Computed values

| compound | symmetry | functional | net magnetic moment [μB per atom] |
|---|---|---|---|
| HgNa2O2 | I4/mmm | r2SCAN+rVV10 | 0.00 |
| K2O3Pb | C2/m | DFT (r2SCAN) | 0.00 |
| Li2Se4SiSn | I-42m | r2SCAN+rVV10 | 0.00 |
| CF-type Al2CaO4 | - | DFT (r2SCAN) | 0.00 |